Simulation summary

crystal  symmetry  method  average distance from Ga to its 4 nearest neighbors [Å]  average distance from In to its 4 nearest neighbors [Å]
In<sub>3</sub>GaAl<sub>2</sub>Sb<sub>6</sub>  Cm  r2SCAN  2.674  2.821